Simulation summary

## HgBe₂In₂Cl₆ (P-1)
r2SCAN+rVV10 results
energy of formation: -1.26 eV/atom